Computed values

CeRh3 intermetallic [Pm-3m] | DFT-r2SCAN | superconducting temperature at other mu star (0.10): 0.15 K | superconducting temperature at other mu star (0.16): 0.00 K
CaCu5-type LaCu5 [P6/mmm] | DFT-r2SCAN | superconducting temperature at other mu star (0.10): 1.4 K | superconducting temperature at other mu star (0.16): 0.40 K